Computed values

| Formula | Space group | Method | Result |
|---|---|---|---|
| rhombohedral Br3 Hg1 U1 | No. 148 | r2SCAN+rVV10 | principal EFG component V_zz at the Br site -10.8 ×10²¹ V/m²; Br quadrupolar asymmetry parameter η_Q 0.29; absolute value of the nuclear quadrupole coupling constant of bromine 80.8 MHz; highest zero-field quadrupole resonance frequency of the Br nuclei 41.0 MHz |
| orthorhombic Al1 Bi1 O3 | No. 26 | r2SCAN | principal EFG component V_zz at the Bi site -35.0 ×10²¹ V/m²; Bi quadrupolar asymmetry parameter η_Q 0.53; absolute value of the nuclear quadrupole coupling constant of bismuth 357 MHz; highest zero-field quadrupole resonance frequency of the Bi nuclei 58.2 MHz; principal EFG component V_zz at the Al site 1.30 ×10²¹ V/m²; Al quadrupolar asymmetry parameter η_Q 0.05 |